r²SCAN+rVV10 gives C7H3NO6U (P2_1/c) a volume of 13 Å³ per atom.
r2SCAN predicts that the (11-21) surface of TaCrSi (P-62m) (ending in CrSi over Ta) has a work function of 4.5 eV.
r²SCAN+rVV10 gives MnNa2Te2 (Ibam) (at T = 300 K) a median free path (heat carriers) of 23 nm, a median speed (heat carriers) of 1.4 km/s and a median lifetime (heat carriers) of 14 ps.
RPA@r²SCAN predicts that GaW (Cmcm) (remark: doubtful: it includes the strain energy of another functional's geometry) has a formation energy of 0.2 eV per atom.